Simulation summary

* MnCoB3 [Cmcm], (010) surface, slab: large: RPBE DFT-RPBE adsorption energy E_ads of Cl -0.28 eV